At the r2SCAN with spin–orbit coupling level, positive charge carriers (holes) in scandium trichloride (ScCl₃) [R-3] shows a thermoelectric power (TEP) at 900 K with doping of 1e+18 per cubic centimetre of 791 μV/K, a thermoelectric power (TEP) at 900 K with doping of 1e+19 per cubic centimetre of 593 μV/K, a thermoelectric power (TEP) at 900 K with doping of 1e+20 per cubic centimetre of 396 μV/K and a thermoelectric power (TEP) at 900 K with doping of 1e+21 per cubic centimetre of 209 μV/K. At the r2SCAN with spin–orbit coupling level, negative charge carriers (e⁻) in N1 Sb1 Sr2 Zn1 [P2₁/m] (remark: The undoped crystal's own electrons and holes change the coefficient by 10 μV/K or more up to 10¹⁸ per cm³ at 600 K and up to 10¹⁹ at 900 K, and the second set's often at heavier doping and lower temperature too. Those values, of which some even have their sign reversed, hang on the gap, and on giving electrons and holes the same relaxation time. r2SCAN usually makes a gap too narrow. HSE06 gives these bands a gap of 1.00 eV) shows a thermoelectric power (TEP) at 900 K with doping of 1e+18 per cubic centimetre of 155 μV/K, a thermoelectric power (TEP) at 900 K with doping of 1e+19 per cubic centimetre of -380 μV/K, a thermoelectric power (TEP) at 900 K with doping of 1e+20 per cubic centimetre of -319 μV/K and a thermoelectric power (TEP) at 900 K with doping of 1e+21 per cubic centimetre of -134 μV/K. According to r2SCAN with spin–orbit coupling, negative charge carriers (e⁻) in strontium nitride fluoride (Sr₂NF) [Fd-3m] has a thermoelectric power (TEP) at 900 K with doping of 1e+18 per cubic centimetre of -529 μV/K, a thermoelectric power (TEP) at 900 K with doping of 1e+19 per cubic centimetre of -333 μV/K and a thermoelectric power (TEP) at 900 K with doping of 1e+20 per cubic centimetre of -158 μV/K. According to r2SCAN with spin–orbit coupling, negative charge carriers (e⁻) in As1 O5 P1 [P2₁2₁2₁] has a thermoelectric power (TEP) at 900 K with doping of 1e+18 per cubic centimetre of -554 μV/K, a thermoelectric power (TEP) at 900 K with doping of 1e+19 per cubic centimetre of -357 μV/K and a thermoelectric power (TEP) at 900 K with doping of 1e+20 per cubic centimetre of -173 μV/K. According to HSE06 with spin–orbit coupling, negative charge carriers (e⁻) in Cu1 Ga1 O4 Pt1 [Imma] has a thermoelectric power (TEP) at 900 K with doping of 1e+18 per cubic centimetre of -622 μV/K, a thermoelectric power (TEP) at 900 K with doping of 1e+19 per cubic centimetre of -427 μV/K, a thermoelectric power (TEP) at 900 K with doping of 1e+20 per cubic centimetre of -250 μV/K and a thermoelectric power (TEP) at 900 K with doping of 1e+21 per cubic centimetre of -137 μV/K. According to r2SCAN with spin–orbit coupling, negative charge carriers (e⁻) in strontium hafnium oxide (SrHfO₃) [Imma] has a thermoelectric power (TEP) at 900 K with doping of 1e+18 per cubic centimetre of -624 μV/K, a thermoelectric power (TEP) at 900 K with doping of 1e+19 per cubic centimetre of -427 μV/K, a thermoelectric power (TEP) at 900 K with doping of 1e+20 per cubic centimetre of -242 μV/K and a thermoelectric power (TEP) at 900 K with doping of 1e+21 per cubic centimetre of -119 μV/K. According to HSE06 with spin–orbit coupling, negative charge carriers (e⁻) in La3 O6 Rh1 [R-3] (remark: The electrons are so heavy that they may hop rather than move in bands, which the calculation assumes) has a thermoelectric power (TEP) at 900 K with doping of 1e+18 per cubic centimetre of -813 μV/K, a thermoelectric power (TEP) at 900 K with doping of 1e+19 per cubic centimetre of -615 μV/K, a thermoelectric power (TEP) at 900 K with doping of 1e+20 per cubic centimetre of -416 μV/K and a thermoelectric power (TEP) at 900 K with doping of 1e+21 per cubic centimetre of -213 μV/K. According to HSE06 with spin–orbit coupling, electrons in Ag2CdSnSe2S2 [Fmm2] has a thermoelectric power (TEP) at 900 K with doping of 1e+18 per cubic centimetre of -383 μV/K, a thermoelectric power (TEP) at 900 K with doping of 1e+19 per cubic centimetre of -202 μV/K and a thermoelectric power (TEP) at 900 K with doping of 1e+20 per cubic centimetre of -74 μV/K. At the r2SCAN with spin–orbit coupling level, positive charge carriers (holes) in F6 Hg3 S2 Si1 [P-3m1] shows a thermoelectric power (TEP) at 900 K with doping of 1e+18 per cubic centimetre of 858 μV/K, a thermoelectric power (TEP) at 900 K with doping of 1e+19 per cubic centimetre of 660 μV/K, a thermoelectric power (TEP) at 900 K with doping of 1e+20 per cubic centimetre of 462 μV/K and a thermoelectric power (TEP) at 900 K with doping of 1e+21 per cubic centimetre of 265 μV/K. According to r2SCAN with spin–orbit coupling, positive charge carriers (holes) in F6 In1 Y1 [Fm-3m] has a thermoelectric power (TEP) at 900 K with doping of 1e+18 per cubic centimetre of 916 μV/K, a thermoelectric power (TEP) at 900 K with doping of 1e+19 per cubic centimetre of 717 μV/K, a thermoelectric power (TEP) at 900 K with doping of 1e+20 per cubic centimetre of 519 μV/K and a thermoelectric power (TEP) at 900 K with doping of 1e+21 per cubic centimetre of 320 μV/K. According to HSE06 with spin–orbit coupling, negative charge carriers (e⁻) in Be1 Ti1 [Pm-3m] has a thermoelectric power (TEP) at 900 K with doping of 1e+18 per cubic centimetre of 30 μV/K, a thermoelectric power (TEP) at 900 K with doping of 1e+19 per cubic centimetre of 30 μV/K, a thermoelectric power (TEP) at 900 K with doping of 1e+20 per cubic centimetre of 29 μV/K and a thermoelectric power (TEP) at 900 K with doping of 1e+21 per cubic centimetre of 3 μV/K. At the HSE06 with spin–orbit coupling level, positive charge carriers (holes) in Ag2 F6 Pt1 [R-3] (remark: The holes are so heavy that they may hop rather than move in bands, which the calculation assumes) shows a thermoelectric power (TEP) at 900 K with doping of 1e+18 per cubic centimetre of 937 μV/K, a thermoelectric power (TEP) at 900 K with doping of 1e+19 per cubic centimetre of 738 μV/K, a thermoelectric power (TEP) at 900 K with doping of 1e+20 per cubic centimetre of 540 μV/K and a thermoelectric power (TEP) at 900 K with doping of 1e+21 per cubic centimetre of 342 μV/K. At the r2SCAN with spin–orbit coupling level, positive charge carriers (holes) in Ba5 Bi2 O2 [P4/mmm] (remark: The undoped crystal's own electrons and holes change the coefficient by 10 μV/K or more up to 10¹⁸ per cm³ at 300 K, up to 10¹⁹ at 600 K and up to 10¹⁹ at 900 K, and the second set's often at heavier doping and lower temperature too. Those values hang on the gap, and on giving electrons and holes the same relaxation time. r2SCAN usually makes a gap too narrow. HSE06 gives these bands a gap of 0.16 eV) shows a thermoelectric power (TEP) at 900 K with doping of 1e+18 per cubic centimetre of 21 μV/K, a thermoelectric power (TEP) at 900 K with doping of 1e+19 per cubic centimetre of 72 μV/K and a thermoelectric power (TEP) at 900 K with doping of 1e+20 per cubic centimetre of 131 μV/K. According to HSE06 with spin–orbit coupling, holes in ScCu4In [F-43m] has a thermoelectric power (TEP) at 900 K with doping of 1e+18 per cubic centimetre of 33 μV/K, a thermoelectric power (TEP) at 900 K with doping of 1e+19 per cubic centimetre of 35 μV/K, a thermoelectric power (TEP) at 900 K with doping of 1e+20 per cubic centimetre of 51 μV/K and a thermoelectric power (TEP) at 900 K with doping of 1e+21 per cubic centimetre of 120 μV/K. According to r2SCAN with spin–orbit coupling, negative charge carriers (e⁻) in CsCl-type rhodium aluminide (remark: The undoped crystal's own electrons and holes change the coefficient by 10 μV/K or more up to 10²¹ per cm³ at 300 K, up to 10²¹ at 600 K and up to 10²¹ at 900 K, and the second set's often at heavier doping and lower temperature too. Those values hang on the overlap, and on giving electrons and holes the same relaxation time. HSE06 gives these bands no gap) has a thermoelectric power (TEP) at 900 K with doping of 1e+18 per cubic centimetre of -13 μV/K, a thermoelectric power (TEP) at 900 K with doping of 1e+19 per cubic centimetre of -13 μV/K, a thermoelectric power (TEP) at 900 K with doping of 1e+20 per cubic centimetre of -13 μV/K and a thermoelectric power (TEP) at 900 K with doping of 1e+21 per cubic centimetre of -16 μV/K. According to r2SCAN with spin–orbit coupling, electrons in ε-Ag2V4O11 [C2/m] (remark: The undoped crystal's own electrons and holes change the coefficient by 10 μV/K or more up to 10¹⁸ per cm³ at 600 K and up to 10¹⁹ at 900 K, and the second set's often at heavier doping and lower temperature too. Those values hang on the gap, and on giving electrons and holes the same relaxation time. r2SCAN usually makes a gap too narrow. HSE06 gives these bands a gap of 1.87 eV) has a thermoelectric power (TEP) at 900 K with doping of 1e+18 per cubic centimetre of -306 μV/K, a thermoelectric power (TEP) at 900 K with doping of 1e+19 per cubic centimetre of -399 μV/K, a thermoelectric power (TEP) at 900 K with doping of 1e+20 per cubic centimetre of -324 μV/K and a thermoelectric power (TEP) at 900 K with doping of 1e+21 per cubic centimetre of -123 μV/K. At the r2SCAN with spin–orbit coupling level, negative charge carriers (e⁻) in marcasite iron ditelluride (remark: The undoped crystal's own electrons and holes change the coefficient by 10 μV/K or more up to 10¹⁹ per cm³ at 600 K and up to 10²⁰ at 900 K, and the second set's often at heavier doping and lower temperature too. Those values, of which some even have their sign reversed, hang on the gap, and on giving electrons and holes the same relaxation time. r2SCAN usually makes a gap too narrow) shows a thermoelectric power (TEP) at 900 K with doping of 1e+18 per cubic centimetre of 54 μV/K, a thermoelectric power (TEP) at 900 K with doping of 1e+19 per cubic centimetre of -23 μV/K, a thermoelectric power (TEP) at 900 K with doping of 1e+20 per cubic centimetre of -359 μV/K and a thermoelectric power (TEP) at 900 K with doping of 1e+21 per cubic centimetre of -243 μV/K. At the HSE06 level, positive charge carriers (holes) in Br1 H2 Tb1 [R-3m] shows a thermoelectric power (TEP) at 900 K with doping of 1e+18 per cubic centimetre of 517 μV/K, a thermoelectric power (TEP) at 900 K with doping of 1e+19 per cubic centimetre of 319 μV/K and a thermoelectric power (TEP) at 900 K with doping of 1e+20 per cubic centimetre of 126 μV/K. According to r2SCAN with spin–orbit coupling, negative charge carriers (e⁻) in Ga1 Te3 Y1 [Ama2] (remark: The undoped crystal's own electrons and holes change the coefficient by 10 μV/K or more up to 10¹⁸ per cm³ at 600 K and up to 10¹⁹ at 900 K, and the second set's often at heavier doping and lower temperature too. Those values hang on the gap, and on giving electrons and holes the same relaxation time. r2SCAN usually makes a gap too narrow. HSE06 gives these bands a gap of 0.84 eV) has a thermoelectric power (TEP) at 900 K with doping of 1e+18 per cubic centimetre of -194 μV/K, a thermoelectric power (TEP) at 900 K with doping of 1e+19 per cubic centimetre of -322 μV/K, a thermoelectric power (TEP) at 900 K with doping of 1e+20 per cubic centimetre of -182 μV/K and a thermoelectric power (TEP) at 900 K with doping of 1e+21 per cubic centimetre of -81 μV/K. At the r2SCAN with spin–orbit coupling level, holes in Si(PO4)(OH) [C2/c] shows a thermoelectric power (TEP) at 900 K with doping of 1e+18 per cubic centimetre of 797 μV/K, a thermoelectric power (TEP) at 900 K with doping of 1e+19 per cubic centimetre of 599 μV/K, a thermoelectric power (TEP) at 900 K with doping of 1e+20 per cubic centimetre of 401 μV/K and a thermoelectric power (TEP) at 900 K with doping of 1e+21 per cubic centimetre of 207 μV/K. According to r2SCAN with spin–orbit coupling, positive charge carriers (holes) in As1 Au1 Te1 [Pca2₁] (remark: The undoped crystal's own electrons and holes change the coefficient by 10 μV/K or more up to 10¹⁸ per cm³ at 600 K and up to 10¹⁹ at 900 K, and the second set's often at heavier doping and lower temperature too. Those values, of which some even have their sign reversed, hang on the gap, and on giving electrons and holes the same relaxation time. r2SCAN usually makes a gap too narrow. HSE06 gives these bands a gap of 0.72 eV) has a thermoelectric power (TEP) at 900 K with doping of 1e+18 per cubic centimetre of -24 μV/K, a thermoelectric power (TEP) at 900 K with doping of 1e+19 per cubic centimetre of 232 μV/K, a thermoelectric power (TEP) at 900 K with doping of 1e+20 per cubic centimetre of 302 μV/K and a thermoelectric power (TEP) at 900 K with doping of 1e+21 per cubic centimetre of 136 μV/K. At the HSE06 with spin–orbit coupling level, positive charge carriers (holes) in Au1 O2 Y1 [R-3m] shows a thermoelectric power (TEP) at 900 K with doping of 1e+18 per cubic centimetre of 838 μV/K, a thermoelectric power (TEP) at 900 K with doping of 1e+19 per cubic centimetre of 640 μV/K, a thermoelectric power (TEP) at 900 K with doping of 1e+20 per cubic centimetre of 441 μV/K and a thermoelectric power (TEP) at 900 K with doping of 1e+21 per cubic centimetre of 242 μV/K. According to r2SCAN with spin–orbit coupling, negative charge carriers (e⁻) in Li2 P2 S6 [C2/m] has a thermoelectric power (TEP) at 900 K with doping of 1e+18 per cubic centimetre of -715 μV/K, a thermoelectric power (TEP) at 900 K with doping of 1e+19 per cubic centimetre of -517 μV/K, a thermoelectric power (TEP) at 900 K with doping of 1e+20 per cubic centimetre of -321 μV/K and a thermoelectric power (TEP) at 900 K with doping of 1e+21 per cubic centimetre of -140 μV/K. At the HSE06 with spin–orbit coupling level, negative charge carriers (e⁻) in tetragonal thallium monosulfide [I4/mcm] shows a thermoelectric power (TEP) at 900 K with doping of 1e+18 per cubic centimetre of -627 μV/K, a thermoelectric power (TEP) at 900 K with doping of 1e+19 per cubic centimetre of -442 μV/K, a thermoelectric power (TEP) at 900 K with doping of 1e+20 per cubic centimetre of -254 μV/K and a thermoelectric power (TEP) at 900 K with doping of 1e+21 per cubic centimetre of -110 μV/K.